## Sc2HfN (Immm), +2.4% biaxial strain in the (001) plane
r²SCAN+SOC results
D(E) averaged from about 0.2 eV below to about 0.2 eV above EF: 0.725 states/eV per atom
Fermi velocity averaged over the Fermi surface: 2.714 10⁵ m/s

## Cu2Ga2TeSe3 (No. 5)
r²SCAN results
V/N: 23.1 A^3/atom

## Y3Zr3NbN8 (No. 166)
r²SCAN results
V/N: 13.5 A^3/atom

## TiFe7 (Im-3m), (411) surface
r²SCAN results
surface energy: 2.53 J/m^2

## Mn2VO9 (No. 4)
r²SCAN+U+rVV10 results
largest sphere-integrated spin magnetic moment: 0.75 μ_B
total energy of the lowest non-AM ordering minus that of the lowest AM ordering: -30 meV per magnetic atom

## C15H12N6OPbS2 (P-1)
r²SCAN+rVV10 results
E_hull: 252 meV atom⁻¹
cohesive energy: 5.01 eV atom⁻¹
volumetric mass density: 2.20 g cm⁻³
formation energy per atom including spin-orbit coupling: -0.017 eV atom⁻¹

## NaPrO2 (No. 141)
r²SCAN results
highest LO frequency of the IR-active modes: 568 cm-1

## bixbyite scandium oxide, native oxygen interstitial (O_i), at the defect's most favorable μ limit
r²SCAN with HSE06 band edges results
ΔEf(q = 0) with the Fermi energy at the VBM: 2.52 eV
ΔEf(q = -1) with the Fermi energy at the VBM: 4.95 eV
ΔEf(q = -2) with the Fermi energy at the VBM: 6.63 eV

## BaRhF6 (R-3)
r²SCAN results
E_hull: 64 meV atom⁻¹
cohesive energy: 4.29 eV atom⁻¹
volumetric mass density: 4.63 g cm⁻³

## FeSnPb (No. 46)
PBEsol results
enthalpy of formation: 0.14 eV atom⁻¹

## calcium carbide (No. 12)
r²SCAN results
electron effective mass: 0.46 mₑ

## Ho2ZrS5 (No. 62)
r²SCAN results
remark: without LO-TO splitting
highest phonon wavenumber at q = 0 (without LO–TO splitting): 366 cm-1

## Hf3CuAu2Zn3 (No. 189)
r²SCAN results
ρλ product along the least favorable axis: 305 ×10⁻¹⁶ Ω m²

## Ba2Zn2F9 (No. 62)
r²SCAN results
V/N: 14.2 A^3/atom

## melt-quenched amorphous germanium-arsenic-selenium (32 at.% Ge, 13 at.% As and 55 at.% Se)
r²SCAN+rVV10 results
remark: a learned potential made the glass; this method failed its lab check; its conductivities tend to be low
κAF(100 K): 0.143 W/mK
κAF(150 K): 0.154 W/mK
κAF(200 K): 0.158 W/mK
κAF(250 K): 0.160 W/mK
κAF(400 K): 0.163 W/mK
κAF(500 K): 0.164 W/mK

## Cs2SiSe4 (No. 12)
r²SCAN+rVV10 results
Cs 5p electron count per atom (filled states): 6.0
Cs 5p-band center vs. VBM (occupied states): -7.76 eV
Si 3p electron count per atom (filled states): 2.3
Se 4p electron count per atom (filled states): 4.6
Se 4p-band center vs. VBM (occupied states): -1.83 eV